## chalcopyrite ZnGeP2 in I-42d
DD-RSH-CAM with spin-orbit coupling results
computed DD-RSH-CAM minimum direct gap minus fundamental gap: 0.12 eV

## VO(H2PO2)2·H2O in C2/c
r2SCAN+U+rVV10 results
hole effective mass at 6° from the normal to the bc plane: 7.3 m_0

## C10H10F4N3NbO in Cc
r2SCAN+rVV10 results
m*h,b: 3.2 m_0

## Ga6 Sc2 Zr1 in P6/mmm
r2SCAN results
lightness in the CIE L*a*b* color space: 77
CIELAB a*: 1
b* coordinate in CIELAB colour space: -2
CIE 1976 a,b chroma: 2

## Mo1 Zn6 in Fm-3m
rSCAN results
D(E) averaged from about 0.2 eV below to about 0.2 eV above EF: 0.635 states/eV per atom

## Cs3 I4 Re3 S4 in Fm-3m
r2SCAN + SOC results
SOC-induced valence-band spin splitting: 0.00 meV
k-linear spin-splitting coefficient of the valence band: 0.00 eV Å
conduction-band spin splitting: 0.00 meV
k-linear conduction-band spin-splitting coefficient: 0.00 eV Å

## Pm2Be2GeO7 in P-421m
HSE06 results
remark: 4f levels left out
computed band gap: 6.28 eV

## Ca3 Ni4 Y3 in Amm2
r2SCAN results
real permittivity ε′ at 633 nm: -4.2
imaginary permittivity ε″ at 633 nm: 16

## Ag2 O7 V2 in C2/m
HSE06 results
highest Ag on-site moment magnitude within atom-centered spheres: 0.48 μ_B

## Co1 F12 O4 S2 Sb2 in P-1
r2SCAN+U+rVV10 and HSE06 results
frequency ω of the strongest infrared-active mode: 1313 cm⁻¹
integrated intensity of the strongest infrared absorption band: 713 km/mol
total infrared absorption intensity: 4546 km/mol
highest polar longitudinal optical phonon frequency: 1334 cm⁻¹

## Cr1 Mn1 O6 W1 in P-1
r2SCAN+U results
electron effective mass along a direction 22° from [101]: 2.2 m_0
electron effective mass along a direction 23° from [1−1−1]: 4.6 m_0
electron effective mass along a direction 25° from [11−1]: 20 m_0

## SrCoRuO5 in C2/c
r2SCAN+U results
∂Eg/∂p: -25.9 meV/GPa
computed dE_g/d ln V: 2.78 eV
computed volume deformation potential of the minimum direct band gap: -0.76 eV
d ln M/d ln V: 0.12
bulk modulus B: 108 GPa

## ordered Cd0.5Hg0.5O in Pmmn
rev-vdW-DF2 results
optical reflectivity at a wavelength of 589 nm: 29.81 %
n(589 nm): 2.855
k (589 nm): 1.187
n(193 nm): 1.431
k (193 nm): 1.215

## B2 Li1 Si3 in Cm
r2SCAN results
average volume per atom: 12.7 Å³ per atom

## CuZn(110) on TiO2(001) (brookite structure)
r2SCAN+rVV10 with HSE06 band edges results
n-type Schottky barrier height: 0.55 eV

## In1 K2 P2 S7 in C2/m
r2SCAN and r2SCAN+rVV10 results
highest polar longitudinal optical phonon frequency: 636 cm⁻¹

## Ca1 F8 Li1 U1 in I-4
r2SCAN+U results
electric field gradient Vzz at Li: 0.128 ×10²¹ V/m²
Li quadrupolar asymmetry parameter ηQ: 0.00
absolute value of the nuclear quadrupole coupling constant of lithium: 0.124 MHz
position of the highest-frequency peak in the lithium NQR spectrum: 0.062 MHz
electric field gradient Vzz at Ca: -0.38 ×10²¹ V/m²
Ca quadrupolar asymmetry parameter ηQ: 0.00

## Al1 Cu4 Ti1 in F-43m
MS2 results
D(E) averaged from about 0.2 eV below to about 0.2 eV above EF: 0.816 states/eV per atom

## Ba1 P2 Sr1 Zn1 in Cmc21
HSE06 results
ion-clamped dielectric constant: 8.23
refractive index n: 2.87
refractive index anisotropy (Δn): 0.039
below-gap reflectance: 0.233
electronic polarizability αe: 22.4 Å³ per formula unit

## Zn3(AsO4)2 (trizinc diarsenate) in P21/c, at 300 K
r2SCAN results
frequency ω at which the normalized cumulative κL reaches 50%: 52 cm⁻¹
frequency ω at which the normalized cumulative κL reaches 90%: 264 cm⁻¹

## Ag1 Ge2 Sc2 in P4/mbm
r2SCAN results
remark: metallic, and in good metals electrons carry most of the heat
B/G: 1.66
longitudinal speed of sound: 5.36 km s⁻¹
speed of sound (transverse waves): 3.09 km s⁻¹
mean acoustic wave velocity: 3.44 km s⁻¹
characteristic Debye temperature Θ: 385 K
glass limit of κ_lat: 0.91 W/m·K

## Ba1 F12 V2 in P1, 2D sheet, 2 layers
r2SCAN+rVV10 results
cleaving energy: 0.17 J m-2

## La4Ag2Au5 in P2/m
r2SCAN results
optical absorption per unit volume of a small spherical particle in water between 400 and 700 nm: 31 μm²/μm³
optical absorption per unit volume of a small spherical particle in water between 700 and 1350 nm: 5.3 μm²/μm³

## Co3O2F4 in P21
r2SCAN+U results
energy separation to the next conduction band of the same spin: 0.00 eV
density of states effective mass of holes: 15 m_0
NV (300 K): 1.5e+21 cm⁻³

## Sb4 V1 W1 in Cm
HSE06 results
average volume per atom: 20.7 Å³ per atom

## RbLaS2 in R-3m
r2SCAN+rVV10 shifted to the HSE06 gap results
direct absorption onset at α = 1 μm⁻¹: 3.74 eV
computed onset energy in excess of the band gap Eg: 0.27 eV
direct absorption onset at α = 10 μm⁻¹: 3.85 eV
absorption coefficient at 589 nm from direct transitions: 0.00 per μm
ideal PCE at 0.5 μm absorber thickness (direct transitions only): 0.4 %

## a-Si8Te14Se78
r2SCAN with HSE06's shift results
remark: a learned potential made the glass; this method failed a lab check: Tauc gap, between like materials
computed Tauc gap: 1.184 eV

## BaCu(PO4)Cl in P212121
r2SCAN results
shear modulus of elasticity: 33.2 GPa
E-modulus: 84.5 GPa
Poisson ratio (ν): 0.27
crystal density: 4.40 g/cm3
bulk modulus B: 61.6 GPa
universal elastic anisotropy (AU): 0.31

## Fe5 Pt1 in P4/mmm
r2SCAN + SOC results
magnetocrystalline anisotropy K: 1.51 MJ/m³
MCA energy: 0.14 meV per magnetic atom
magnetocrystalline anisotropy field μ₀H_A: 1.7 T
magnetic hardness parameter κ: 0.61
upper limit of the energy product: 1026 kJ/m³
spin magnetization μ₀M: 2.27 T

## Mo4 Na4 O16 Pu1 in I41/a
r2SCAN results
hull distance: 0.0 meV/atom
cohesive energy of the solid: 5.40 eV atom⁻¹
crystal density: 4.33 g/cm3
formation enthalpy with spin-orbit coupling: -2.381 eV atom⁻¹

## Ga1 La2 Ni3 in Fmmm
r2SCAN results
absorptive part ε2 of the interband dielectric function averaged from 800 to 2500 nm: 43

## Ag3 Au1 Ba2 Ga4 in P-4m2
r2SCAN results
E_f: -0.37 eV atom⁻¹